First-principles data

Crystal  Symmetry  Theory  Result
HfTa  P4/mmm  GGA-PBE  unit cell volume 40.71 Å³; number of atoms in the cell 2
ordered Mg0.4Zn0.6Se  R3m, no. 160  LDA  cell volume (hexagonal axes) 693.0 Å³; number of atoms in the cell 30; volume per atom 23.10 Å³
rocksalt SnP  -  r²SCAN  volume of the conventional unit cell (8 atoms) 171.0 Å³
BiAs  R3m  rVV10  cell volume V (hexagonal axes, Z = 3) 179.9 Å³; volume per atom 29.99 Å³
Ag2Tl2SiS4  Ibam, no. 72  r²SCAN  cell volume V (Z = 4) 860.0 Å³; volume per atom 23.89 Å³
ReTa2RhBi12O28  P1, no. 1  HSE  cell volume V 660.0 Å³; number of formula units Z 1
SnCaSr2BaSeS4  P1, no. 1  r²SCAN+rVV10  unit cell volume 278.6 Å³; number of atoms in the cell 10
VTiO4  C2/c, no. 15  PET-OMat-S (machine-learned potential)  conventional cell volume (48 atoms) 504.1 Å³
PdRhV2  P4/mmm, no. 123  r²SCAN  conventional cell volume (4 atoms) 55.40 Å³
Ru3Ta2Zr  P4/mmm, no. 123  GGA-PBEsol  volume of the conventional unit cell (Z = 1) 96.32 Å³
Sc3YLi4Te8  C2/m, no. 12  PET-OMat-S (machine-learned potential)  volume of the unit cell (Z = 2) 851.2 Å³
ordered ZnSe0.5Te0.5  Pmmn, no. 59  OFR2  unit cell volume (8 atoms) 164.3 Å³